Computed values

formula	symmetry	method	remark	Seebeck coefficient α at 300 K without doping [uV/K]	Seebeck coefficient α at 600 K without doping [uV/K]	Seebeck coefficient α at 900 K without doping [uV/K]
Hf₃PN₆	Cmc2₁	r2SCAN + SOC	The undoped crystal's own electrons and holes change the coefficient by 10 μV/K or more up to 10²¹ per cm³ at 300 K, up to 10²¹ at 600 K and up to 10²¹ at 900 K, and the second set's often at heavier doping and lower temperature too. Those values, of which some even have their sign reversed, hang on the overlap, and on giving electrons and holes the same relaxation time. r2SCAN can close a real gap. HSE06 gives these bands no gap	-1	-2	-3